Computed values

Task: estimate the r²SCAN result for Ta₂WC₂Si [I4mm, tetragonal].
Answer: volume of the unit cell (Z = 2) 161.1 Å³

Q: What does PET-MAD-S 1.6 (machine-learned potential) give for rock-salt tin(II) telluride?
A: The volume of the unit cell (8 atoms) is 260.7 Å³.

Q: What does HSE06+D3(BJ) give for YSeF (yttrium fluoroselenide) [P6̄m2, hexagonal]?
A: The volume of the unit cell is 52.64 Å³ and the number of formula units Z is 1.

Task: estimate the GGA-PBE result for SnTiO₃ [R3̄, rhombohedral].
Answer: volume of the unit cell (hexagonal axes) 512.2 Å³, number of formula units Z 6 and volume per atom 17.07 Å³